DFT results

monoclinic TiMn2S6 (C2/m, No. 12), two-dimensional crystal, 1L nanosheet
functional: r2SCAN+rVV10
surface electron affinity χ: 5.61 eV

tetragonal CaNiCoF6(001) surface (P4_2nm, No. 102), 2 F termination above Ni, from the bulk band edges
functional: r2SCAN+U
surface electron affinity χ: 2.65 eV

trigonal Sr3Mg2Cu2P4(10-10) surface (P-3m1, No. 164), a half layer of Sr termination above MgCuP2, from the bulk band edges
functional: HSE06
remark: The ionisation energy lies outside the usual range, so it may be wrong
surface electron affinity χ: 1.00 eV

Bi2Mg4O9 (P-3c1), (10-10) surface, ending in O over Mg2O, O, O and Bi2O, from the bulk band edges
functional: r²SCAN
surface electron affinity χ: 5.03 eV

rhombohedral BaB2S4(0001) surface (R-3c, No. 167), Ba termination above 3 S, from the bulk band edges
functional: r2SCAN+rVV10
surface electron affinity χ: 3.96 eV

monoclinic ordered AgTe0.5S1.5(010) surface (Cc, No. 9), S termination above Ag, from the bulk band edges
functional: HSE06
surface electron affinity χ: 4.26 eV

CdI2-type magnesium iodide(10-11) surface (P-3m1, No. 164), I termination above Mg, from the bulk band edges
functional: HSE06
surface electron affinity χ: 3.00 eV

CuAu-ordered GaAs0.5P0.5(001) surface, a half layer of Ga termination above As, from the bulk band edges
functional: HSE06
surface electron affinity χ: 3.11 eV